First-principles data

Mg2BePAs (P3m1, #156)
functional: DFT (PBE)
unit cell volume: 90.00 Å³
number of formula units Z: 1
volume per atom: 18.00 Å³

CsNa2Ag3P2 (R-3m, #166)
functional: optB86b-vdW
unit cell volume (hexagonal axes, Z = 3): 583.4 Å³

HfZrTi2N4 (F222, #22)
functional: DFT (r2SCAN)
unit cell volume: 344.5 Å³
number of atoms in the cell: 32

CdZn (Fd-3m, #227)
functional: DFT (LDA)
unit cell volume: 274.2 Å³
number of formula units Z: 8
volume per atom: 17.14 Å³

ordered Cs0.5Rb0.5Au (R-3m, #166)
functional: r²SCAN+rVV10
unit cell volume (hexagonal axes): 511.3 Å³
number of atoms in the cell: 12

InZn2 (I4/mmm)
functional: AM05
unit cell volume (Z = 2): 104.5 Å³

Ga7Al24CrN32 (Cm, #8)
functional: DFT (r2SCAN)
unit cell volume: 1364 Å³
number of formula units Z: 2

Sc3CuRu2 (P-3m1, #164)
functional: PET-MAD-S 1.6 (machine-learned potential)
unit cell volume: 98.26 Å³
number of formula units Z: 1
volume per atom: 16.38 Å³

rutile stannic oxide
functional: DFT (PBE)
unit cell volume (Z = 2): 75.52 Å³

Hf2Ti2O (P-3m1, #164)
functional: hybrid DFT (HSE06)
unit cell volume: 82.20 Å³
number of formula units Z: 1

NbSnS2Se2 (P3m1, #156)
functional: rev-vdW-DF2
unit cell volume: 131.7 Å³
number of atoms in the cell: 6
volume per atom: 21.95 Å³

Sc3SnB (Pm-3m)
functional: DFT (r2SCAN)
unit cell volume (Z = 1): 100.3 Å³

InB3P2Sb2 (C2, #5)
functional: PET-OMat-S (machine-learned potential)
unit cell volume (Z = 2): 286.9 Å³

Zr3Co2Sn3 (P-62m, #189)
functional: DFT (r2SCAN)
unit cell volume (Z = 1): 152.0 Å³
volume per atom: 19.00 Å³

Pt2Ni2GeSi (P3m1)
functional: DFT (PBEsol)
unit cell volume: 82.23 Å³
number of formula units Z: 1

manganese(II) telluride (MnTe) (P6_3/mmc, #194)
functional: DFT (LDA)
unit cell volume: 86.01 Å³
number of atoms in the cell: 4

Tl4SiGe3P4 (Cm, #8)
functional: PET-MAD-S 1.6 (machine-learned potential)
unit cell volume: 618.6 Å³
number of formula units Z: 2

Pb6SSe5 (C2/m, #12)
functional: SevenNet-l3i5 (machine-learned potential)
unit cell volume (24 atoms): 709.7 Å³

Sr3PbO4 (I4mm, #107)
functional: r²SCAN+rVV10
unit cell volume: 270.3 Å³
number of atoms in the cell: 16

Li3P2O2N3 (P21)
functional: DFT (r2SCAN)
unit cell volume (Z = 2): 189.0 Å³
volume per atom: 9.450 Å³

spinel MgRh2O4 (Fd-3m, #227)
functional: hybrid DFT (HSE06)
unit cell volume (56 atoms): 616.0 Å³

Ba2ZnWO6 (Fm-3m)
functional: DFT (r2SCAN)
unit cell volume: 536.8 Å³
number of formula units Z: 4

Zr2Sn (I4/mmm, #139)
functional: mBEEF
unit cell volume (6 atoms): 132.8 Å³

RbBaHgAs (F-43m, #216)
functional: DFT (PBEsol)
unit cell volume (16 atoms): 519.3 Å³
volume per atom: 32.46 Å³

CaBi2O4 (C2/m, #12)
functional: DFT (PBEsol)
unit cell volume (Z = 2): 239.6 Å³

BiAuF6 (Fm-3m, #225)
functional: DFT (LDA)
unit cell volume: 625.9 Å³
number of formula units Z: 4
volume per atom: 19.56 Å³

YCuSn2 (P4/nmm, #129)
functional: DFT (r2SCAN)
unit cell volume: 179.4 Å³
number of formula units Z: 2

Sc3Ga5O12 (Ia-3d, #230)
functional: DFT (r2SCAN)
unit cell volume: 1706 Å³
number of formula units Z: 8
volume per atom: 10.66 Å³

Au2SnGeAs2 (P1, #1)
functional: DFT (r2SCAN)
unit cell volume: 141.6 Å³
number of formula units Z: 1

NbCoSn (F-43m, #216)
functional: DFT (PBE)
unit cell volume: 212.2 Å³
number of atoms in the cell: 12

ScZrMn3Co (Cm)
functional: DFT (r2SCAN)
unit cell volume: 184.7 Å³
number of atoms in the cell: 12
volume per atom: 15.39 Å³

Y3ZrIr2Rh2 (P4mm, #99)
functional: DFT (PBEsol)
unit cell volume: 151.3 Å³
number of formula units Z: 1
volume per atom: 18.92 Å³